DFT results

According to r2SCAN, Ni3Pd3BAs2 in P-62m has a density of 9.64 g/cc, a cohesive energy of 4.52 eV per atom and a total DOS at the Fermi energy of 0.29 per eV per atom. At the r2SCAN level, cubic perovskite strontium metasilicate shows a density of 5.55 g/cc, an energy above the convex hull of competing phases of 278 meV per atom and a cohesive energy of 5.99 eV per atom. In the lab, SrSiO3 (monoclinic, C2/c) shows a density of 3.65 g/cm³. At the r2SCAN level, chromium trioxide in Ama2 shows a density of 2.82 g/cc and a cohesive energy of 4.64 eV per atom. Experimentally, it has a density of 2.82 g/cm³ (orthorhombic, X-ray) and a cohesive energy of 1733.6 kJ/mol (standard enthalpy of atomisation at 298 K). According to r2SCAN+rVV10, Ca2NiPd in Fm-3m has a density of 5.02 g/cc, an energy above the convex hull of competing phases of 174 meV per atom, a cohesive energy of 3.68 eV per atom and a total DOS at the Fermi energy of 0.37 per eV per atom. According to r2SCAN+rVV10, RbSrBi in P-62m has a density of 4.95 g/cc and a cohesive energy of 2.56 eV per atom. At the r2SCAN level, TiAlRu2 in P4/mmm shows a density of 8.285 g/cc, an avg. NN distance rNN of 2.617 Å, a lattice parameter a of 3.035 Å, a c-axis length of 6.025 Å and a mean bond length between the Al site and its 8 nearest neighbours of 2.611 Å. According to r2SCAN+rVV10, Tl2SeBr6 in I4/m has a density of 5.89 g/cc, an energy above the convex hull of competing phases of -36 meV per atom and a cohesive energy of 2.37 eV per atom. At the r2SCAN level, RuB in Cmcm shows a density of 9.63 g/cc, a cohesive energy of 6.37 eV per atom and a total DOS at the Fermi energy of 0.798 per eV per atom. At the r2SCAN level, CsMg4Ga2Ge2 in P4/mmm shows a density of 4.09 g/cc, a cohesive energy of 2.45 eV per atom and a total DOS at the Fermi energy of 0.393 per eV per atom. According to r2SCAN, NiCd in P4/mmm has a density of 9.70 g/cc, a cohesive energy of 2.78 eV per atom and a total DOS at the Fermi energy of 0.365 per eV per atom. According to r2SCAN, rubidium zirconate in Cmc2_1 has a density of 4.39 g/cc, an energy above the convex hull of competing phases of -48 meV per atom and a cohesive energy of 5.28 eV per atom. According to PBE, Ba2ZnBi2 in Ibam has a density of 6.53 g/cc, an energy above the convex hull of competing phases of -37 meV per atom and a cohesive energy of 2.76 eV per atom. According to r2SCAN+rVV10, Sr2CoO3F in I4mm has a density of 5.29 g/cc, an energy above the convex hull of competing phases of 26 meV per atom and a cohesive energy of 5.35 eV per atom. According to r2SCAN+U, 2H delafossite cuprous ferrite has a density of 5.50 g/cc and an energy above the convex hull of competing phases of 10 meV per atom. When CuFeO2 (delafossite, R-3m) is measured, the density is 5.41 g/cm³ (natural mineral). According to r2SCAN+rVV10, thallium hexachloroplatinate in Fm-3m has a density of 5.95 g/cc, an energy above the convex hull of competing phases of -117 meV per atom and a cohesive energy of 3.12 eV per atom. Experiment gives Tl2PtCl6 (Fm-3m) a density of 5.76 g/cm³ (290 K). At the r2SCAN level, NaBa2IrO6 in Fm-3m shows a density of 6.86 g/cc, an energy above the convex hull of competing phases of -62 meV per atom, a cohesive energy of 4.91 eV per atom and a total DOS at the Fermi energy of 0.58 per eV per atom. At the r2SCAN+rVV10 level, CsThBr3ClF in Pnma shows a density of 4.06 g/cc and a cohesive energy of 4.49 eV per atom. At the r2SCAN+rVV10 level, Ba2BrCl3 in Pn-3m shows a density of 3.79 g/cc, an energy above the convex hull of competing phases of 50 meV per atom and a cohesive energy of 4.53 eV per atom. According to r2SCAN, Ni4AlB4 in Immm has a density of 6.54 g/cc, an energy above the convex hull of competing phases of 84 meV per atom, a cohesive energy of 5.45 eV per atom and a total DOS at the Fermi energy of 0.24 per eV per atom. At the vdW-DF-cx level, Be2SeI2 in I-4m2 shows a density of 4.65 g/cc. At the r2SCAN+U level, Cr5V3O16 in P1 shows a density of 4.74 g/cc, an energy above the convex hull of competing phases of 33 meV per atom and a total DOS at the Fermi energy of 0.09 per eV per atom. At the r2SCAN level, K3Mn2NiP3 in P4/nmm shows a density of 3.21 g/cc, an energy above the convex hull of competing phases of 28 meV per atom, a cohesive energy of 3.26 eV per atom and a total DOS at the Fermi energy of 0.25 per eV per atom. According to r2SCAN+D4, gallium trichloride in C2/m has a density of 2.51 g/cc and an energy above the convex hull of competing phases of -255 meV per atom. Measurements on GaCl3 (triclinic, P-1) find a density of 2.47 g/cm³. According to r2SCAN+rVV10, ThCoSi in I4_1md has a density of 9.24 g/cc, an energy above the convex hull of competing phases of 62 meV per atom, a cohesive energy of 6.00 eV per atom and a total DOS at the Fermi energy of 0.69 per eV per atom.